Computed values

Q: What does DFT-r2SCAN give for fergusonite lutetium niobate?
A: The unit cell volume (24 atoms) is 285.9 Å³.

Task: estimate the DFT-PBEsol result for Ge3Pb in Cmcm, #63.
Answer: unit cell volume 438.2 Å³ and number of atoms in the cell 16

Task: estimate the DFT-PBEsol result for CuAl in P213.
Answer: unit cell volume 106.2 Å³, number of atoms in the cell 8 and volume per atom 13.28 Å³

Task: estimate the PET-MAD-S 1.6 (machine-learned potential) result for AgLiNbO6Ta in R3, #146.
Answer: unit cell volume (hexagonal axes, 30 atoms) 345.5 Å³ and volume per atom 11.52 Å³

Q: What does SevenNet-0+D3(BJ) (machine-learned potential) give for Cs2PdF6 in Fm-3m?
A: The unit cell volume (36 atoms) is 726.6 Å³ and the volume per atom is 20.18 Å³.

Q: What does DFT-r2SCAN give for CaOSnSr2 in P4/mmm, #123?
A: The unit cell volume is 128.9 Å³, the number of formula units Z is 1 and the volume per atom is 25.78 Å³.

Q: What does DFT-r2SCAN give for KNi2P2Sb2 in Immm, #71?
A: The unit cell volume (14 atoms) is 312.5 Å³.

Q: What does DFT-r2SCAN give for Nd11Ir4Tl9 in Cmmm?
A: The unit cell volume (Z = 2) is 1288 Å³.